Gd2S2Te (P-3m1, no. 164) | PBEsol+U+SOC (remark: other calculations of this phase find no net moment) | net moment m per formula unit 13.91 μ_B
BaTaIrO6 (P312) | r²SCAN (remark: another spin order may be lower) | net moment m per formula unit 2.00 μ_B
manganese aluminum gallium silicide Mn6Al2GaSi3 (Immm, no. 71) | HSE (remark: doubtful: it relaxed to a cell whose proportions differ from the given one's by over 8%; another spin order may be lower) | net moment m per formula unit 22.67 μ_B
lanthanum iron zinc oxide La4FeZnO8 (P1, no. 1) | PBE+U (remark: another spin order may be lower) | net moment m per formula unit 4.00 μ_B
Cr4OF11 (P2, no. 3) | r2SCAN+U | net moment m per formula unit 11.00 μ_B
Ca2TiVO6 (P21/c) | HSE (remark: the magnetic order is undecided) | net moment m per formula unit 1.0 μ_B
manganese cadmium oxide MnCd3O4 (Pmmm, no. 47) | r²SCAN (remark: not the ground state) | net moment m per formula unit 4.97 μ_B
lithium europium tantalum oxide Li2EuTa2O7 (I4/mmm, no. 139) | PBE+U (remark: other calculations of this phase find no net moment) | net moment m per formula unit 7.00 μ_B
intermetallic LaY2Bi2 (P4/mbm, no. 127) | r2SCAN+rVV10 | net moment m per formula unit 0.00 μ_B
BeZnGe2As4 (I-4, no. 82) | r²SCAN | net moment m per formula unit 0.00 μ_B
barium strontium ruthenium oxide Ba3SrRu2O9 (P-3m1, no. 164) | GGA-PBE (remark: doubtful; other calculations of this phase find no net moment) | net moment m per formula unit 1.20 μ_B
NaLi2 (P6/mmm) | GGA-PBE | net moment m per formula unit 0.00 μ_B
intermetallic Fe7Co2 (P-3m1, no. 164) | r²SCAN | net moment m per formula unit 22.07 μ_B
intermetallic ZrMn4Al8 (I4/mmm, no. 139) | r²SCAN | net moment m per formula unit 9.65 μ_B
francium dysprosium aluminum oxide FrDy2AlO5 (P2, no. 3) | r²SCAN (remark: 4f moments left out) | net moment m per formula unit 0.00 μ_B
Mn2Ru(CN)6 (P-31m, no. 162) | r²SCAN | net moment m per formula unit 0.00 μ_B
intermetallic PdFe3CuNi2 (P1, no. 1) | GGA-PBEsol (remark: another spin order may be lower) | net moment m per formula unit 9.51 μ_B
perovskite-type Mn4C | GGA-PBEsol (remark: doubtful) | net moment m per formula unit 0.01 μ_B
indium rhodium vanadium oxide In12RhV3O28 (P1, no. 1) | r2SCANh (remark: the magnetic order is undecided) | net moment m per formula unit 2.00 μ_B
thorium ruthenium silicide ThRu2Si2 (I4/mmm, no. 139) | GGA-PBEsol | net moment m per formula unit 0.00 μ_B
lithium gadolinium copper phosphide LiGdCu2P2 (P-3m1, no. 164) | r²SCAN (remark: the magnetic order is undecided) | net moment m per formula unit 7.00 μ_B
indium aluminum oxide InAlO3 (P63/mmc, no. 194) | HSEsol | net moment m per formula unit 0.00 μ_B
intermetallic LaMg2Ni9 (R-3m, no. 166) | r²SCAN | net moment m per formula unit 3.23 μ_B
AuSiP (R3m, no. 160) | r2SCAN+rVV10 | net moment m per formula unit 0.00 μ_B
cesium lead gallium oxide CsPb2GaO6 (C2/m, no. 12) | r2SCAN+rVV10 | net moment m per formula unit 0.00 μ_B
Sc2Se2S (Fddd, no. 70) | r²SCAN | net moment m per formula unit 0.00 μ_B
bilayer Ruddlesden–Popper La3Ni2O7 (Cmcm, no. 63) | r²SCAN | net moment m per formula unit 0.00 μ_B
NaGeSbTe3 (P3m1, no. 156) | r2SCAN+rVV10 | net moment m per formula unit 0.00 μ_B
Sr2ErMoO6 (P21/c) | r2SCAN+rVV10 (remark: 4f moments left out; the magnetic order is undecided) | net moment m per formula unit 1.0 μ_B
Fe3Pt4Cu (P4/mmm) | r²SCAN | net moment m per formula unit 10.85 μ_B
calcite-type VBO3 (R-3c, no. 167) | r2SCAN0 | net moment m per formula unit 2.0 μ_B
Ag2CuSbS4 (I-42m, no. 121) | r²SCAN | net moment m per formula unit 0.00 μ_B